First-principles data

We ran r2SCAN+rVV10 on the ZnSnAs2 (100)/ZnGeAs2 (100) interface, fit 3 and found that its work of separation is 1.91 J/m², its shortest distance across is 2.42 Å and its interface dipole is -0.22 eV.

We ran r2SCAN+rVV10 on the RuGe (110)/Si (110) interface and found that its work of separation is 2.60 J/m², its shortest distance across is 2.30 Å and its interface dipole is 0.189 eV.